{"compound": "interface between Ti3Re and a-Al2O3", "method": "r2SCAN with HSE06 band edges", "remark": "a learned potential made the glass; doubtful", "Schottky barrier height for holes [eV]": 4.815}
{"compound": "BaRh", "space_group": "No. 63", "method": "r2SCAN", "interband imaginary permittivity ε″ at 3 eV": 12, "interband imaginary permittivity ε″ at 5 eV": 4.0}
{"compound": "ZnIr2S4", "space_group": "Fd-3m", "method": "r2SCAN", "bulk modulus [GPa]": 122}
{"compound": "NbMnSi", "space_group": "No. 189", "method": "r2SCAN", "fractional change in magnetic moment per fractional change in volume": 1.76, "modulus of hydrostatic compression [GPa]": 157}